Simulation summary

| formula | symmetry | method | result |
|---|---|---|---|
| SrNi₂GeN | Cmcm | r²SCAN | N 2p PDOS per atom integrated over occupied states 4.4; E_F-referenced center of mass of the occupied N 2p partial DOS -3.83 eV |
| Ca₂PdAg₆ | C2/m | r²SCAN | Pd 4d PDOS per atom integrated over occupied states 9.7; E_F-referenced center of mass of the occupied Pd 4d partial DOS -2.81 eV; Ag 4d PDOS per atom integrated over occupied states 9.9; E_F-referenced center of mass of the occupied Ag 4d partial DOS -4.87 eV |